According to HSE06, tetragonal HgHCl (space group P4/nmm) has a calculated E_gap of 5.17 eV. According to HSE06, SmSI (space group R-3m) (remark: 4f levels left out) has a calculated E_gap of 3.29 eV. At the r2SCAN level, orthorhombic GeSi₂ (space group Imm2) (pressure: 0.5 GPa) shows a calculated E_gap of 0.74 eV. At the HSE06 with spin-orbit coupling level, NaNpGeO6 (space group P312) shows a calculated E_gap of 2.61 eV.